Formula; Space group; Case; Functional; Remark; Result
ZrY2O3; I4/mmm, no. 139; -; DFT-r2SCAN; -; lowest optical phonon at the zone centre (negative if imaginary) 112.5 cm⁻¹
cesium tellurate; I4/mmm, no. 139; -; DFT-PBEsol; doubtful: it relaxed to a cell whose proportions differ from the given one's by over 8%; "lowest optical phonon at the zone centre (negative if imaginary) 75.54 cm⁻¹; mean electronic relative permittivity 4.211; long-wavelength refractive index (mean over directions) 2.052"
AgBaO4; P-1, no. 2; -; DFT-r2SCAN; -; lowest optical phonon at the zone centre (negative if imaginary) 68.41 cm⁻¹
SnFe2Ti; Fm-3m, no. 225; at the lattice parameters of TiRu2Sn; SevenNet-l3i5 (machine-learned potential); -; lowest optical phonon at the zone centre (negative if imaginary) -83.52 cm⁻¹
PbCu2GeCl6; R-3, no. 148; -; DFT-PBEsol; -; "lowest optical phonon at the zone centre (negative if imaginary) 17.79 cm⁻¹; mean electronic relative permittivity 5.361; long-wavelength refractive index (mean over directions) 2.315"
Al5As3Sb2; Cm, no. 8; -; PET-OMat-S+D3(BJ) (machine-learned potential); -; lowest optical phonon at the zone centre (negative if imaginary) 56.48 cm⁻¹
GaIr2YCa; Imm2, no. 44; +4.5% [001]/[100] shear strain; PET-MAD-S 1.6 (machine-learned potential); -; lowest optical phonon at the zone centre (negative if imaginary) 83.89 cm⁻¹
Sn2PtBa; R-3m, no. 166; -; DFT-r2SCAN; -; "lowest optical phonon at the zone centre (negative if imaginary) 65.42 cm⁻¹; resistivity from phonons at 300 K (in the basal plane) 18.47 μΩ cm; resistivity from phonons at 300 K (along c) 44.17 μΩ cm; electron-phonon coupling constant λ 0.343; electrons' mean free path at 300 K 9.637 nm"
B4N3P; Cm, no. 8; -; DFT-PBEsol; -; lowest optical phonon at the zone centre (negative if imaginary) 301.5 cm⁻¹
MgCd2Zn2O5; R3m; -; DFT-r2SCAN; -; lowest optical phonon at the zone centre (negative if imaginary) 32.35 cm⁻¹
Al3ZnTi2; R-3m, no. 166; -; DFT-PBEsol; -; lowest optical phonon at the zone centre (negative if imaginary) 96.47 cm⁻¹
Zn2YGe; P4/mmm, no. 123; (001) in-plane biaxial strain of +0.8%; DFT (LDA); -; lowest optical phonon at the zone centre (negative if imaginary) 83.00 cm⁻¹
AlInAs2; P3m1, no. 156; -3% biaxial strain parallel to (11-20), zero out-of-plane strain; DFT-PBEsol; -; lowest optical phonon at the zone centre (negative if imaginary) 40.24 cm⁻¹
PtTiS3Se; P3m1, no. 156; -; r2SCAN+D3(BJ); -; lowest optical phonon at the zone centre (negative if imaginary) 34.37 cm⁻¹
Cd2Pb3SeTe4; R-3m, no. 166; -; DFT (LDA); -; lowest optical phonon at the zone centre (negative if imaginary) 28.11 cm⁻¹
Bi2OS2; P4/nmm, no. 129; +2.25% [001]/[100] shear strain; r2SCAN+D3(BJ); -; lowest optical phonon at the zone centre (negative if imaginary) 24.55 cm⁻¹
lanthanum indate; P63/mmc, no. 194; under uniaxial strain of -3% in the [11-20] direction; DFT-r2SCAN; -; "lowest optical phonon at the zone centre (negative if imaginary) 68.45 cm⁻¹; mean electronic relative permittivity 4.175; long-wavelength refractive index (mean over directions) 2.043"
HgMgTe2; C2/m, no. 12; -; PET-MAD-S 1.6 (machine-learned potential); -; lowest optical phonon at the zone centre (negative if imaginary) -27.99 cm⁻¹
Al4GaN5; Immm; -; SevenNet-0 (machine-learned potential); -; lowest optical phonon at the zone centre (negative if imaginary) 168.3 cm⁻¹
HgZnS2; Pmn21, no. 31; (001) in-plane biaxial strain of +1.5%; DFT-r2SCAN; -; lowest optical phonon at the zone centre (negative if imaginary) 17.97 cm⁻¹
LiSr2CuO4; P4/mmm; -; DFT-HSE06; -; lowest optical phonon at the zone centre (negative if imaginary) 106.4 cm⁻¹
Ti2CuCo; Imm2, no. 44; -; DFT-HSE06; -; lowest optical phonon at the zone centre (negative if imaginary) 91.66 cm⁻¹
MgB2S4; I4/m, no. 87; -; DFT-PBEsol; -; lowest optical phonon at the zone centre (negative if imaginary) 53.74 cm⁻¹
β-tungsten; -; under uniaxial strain of -0.5% in the [110] direction; EAM (force field); -; lowest optical phonon at the zone centre (negative if imaginary) 88.45 cm⁻¹